| Crystal | Symmetry | System | Method | Remark | Result |
|---|---|---|---|---|---|
| Ba2Ag2S2Se | C2/m | +3% biaxial strain in the (001) plane | SevenNet-l3i5 (machine-learned potential) | without LO-TO splitting | top optical phonon 196 cm-1 |
| Bi2O2S | P-3m1 | - | r²SCAN with spin–orbit coupling | - | undoped conductivity over relaxation time (900 K) 0.0018 ×10¹⁸ per Ω m s |
| LiCa2RuO6 | P2_1/c | neutral Li_{Ru}, 40-atom cell | PBEsol+DMFT | - | largest lasting moment of a d shell in the paramagnet 0.515 μB; largest instantaneous moment of a d shell 1.732 μB |
| Nb2Rh9Cu | P4/mmm | - | r2SCAN | - | volume 14.1 Å³/atom |
| Ca3Cu4Si4 | Immm | - | r2SCAN | - | elastic constant (C44) 45.2 GPa; elastic constant (C55) 43.8 GPa; elastic constant (C66) 39.9 GPa |
| TaNbPt2Ga2 | Pm | - | HSE06 | - | calculated least direct gap 1.26 eV; calculated band gap with spin-orbit coupling 1.14 eV; calculated least direct gap with spin-orbit coupling 1.14 eV |
| La2AgAuO4 | P-1 | +1% uniaxial strain along [010] | SCAN | - | hole mass (harmonic mean over directions) 0.847 m_e |
| CaAl2Sb2O7 | R-3 | temperature: 900, bands: hse06, carriers: electrons, doping: 19 | strained cells' stresses (r²SCAN) | - | longitudinal modulus, as AMSET was given it 118 GPa |